Computed values

crystal	space group	case	method	remark	result
monoclinic Cu2Co3Mn3O16	Cm	-	r2SCAN+U	-	density 5.04 g/cm³
monoclinic Ba2YMoO6	C2/m	-	r2SCAN+U	-	density 6.20 g/cm³
cubic Pb2Hg4O(NO3)6	Fd-3m	-	r²SCAN	-	shear modulus 8.8 GPa; Young's modulus 24.5 GPa; Poisson ratio 0.40; density 5.69 g/cm³; hydrostatic bulk modulus 40.7 GPa; universal anisotropy index 0.49
rock-salt MgO(100)/cubic InP(100) interface	-	-	r2SCAN+rVV10	-	work of separation 0.69 J/m²; shortest distance across 2.28 Å; interface dipole -1.21 eV
tetragonal PdInTaO6	P4_2nm	at T = 600 K	r²SCAN	-	median free path (heat carriers) 37 nm; median speed (heat carriers) 3.2 km/s; median lifetime (heat carriers) 11 ps
Ag2ZnScF7	Imm2	(110) surface	r²SCAN	-	surface energy 0.6 J/m²
hexagonal Ca4Au9Al13	P-6m2	-	r²SCAN	-	mean Bader basin volume (Ca) 14.1 Å³; mean Bader basin volume (Au) 35.5 Å³; mean Bader basin volume (Al) 9.2 Å³
triclinic BaFe2F7	P-1	-	r2SCAN+U	-	magnetic moment 0.1 μB per atom
monoclinic GeVF5	C2/c	-	r2SCAN+U	-	quadrupole coupling size (V) 8.46 MHz; highest NQR line (V) 1.65 MHz
Hg0.3125Mg0.6875Se0.9375Te0.0625–HgxCd1−xSe (x = 0.1875) heterointerface on GaSb(001)	-	-	HSE06 + spin-orbit coupling	-	electron barrier from the first layer into the second -0.523 eV; hole barrier from the first layer into the second -0.224 eV; calculated first layer's gap 1.782 eV; calculated second layer's gap 1.035 eV
orthorhombic CoGe2	Cmce	at T = 600 K	r²SCAN	-	cubic forces at classical thermal displacements percent of harmonic 26; four phonon percent of heat carrying phonons scattering 9; tunnelling percent of conductivity 13
CrTiTaO6	P-31c	-	r2SCAN+U shifted to the HSE06 gap	-	refractive index at 589 nm (across c) 2.46; refractive index at 589 nm (along c) 2.29
FeV	Pm-3m	-3% biaxial strain in the (001) plane	r²SCAN	doubtful; without LO-TO splitting	highest zone-center phonon 229 cm⁻¹
Rb3Au3Zn4	P21/m	-	r²SCAN	-	magnetic moment 0.0 μB per atom
orthorhombic Sr4Ca3Sn3N2	Cmmm	-	r²SCAN	-	mean interband ε2 from 800 to 2500 nm 7.9
tetragonal CrFe5Al4	P4/mmm	ε = +2.25% along [001], all other strain components zero	GGA-PBEsol	doubtful	density of states within about 0.2 eV of the Fermi level 1.030 states/eV per atom; spin polarisation near the Fermi level -53.95 %; energy relative to the unstrained cell 5.189 meV/atom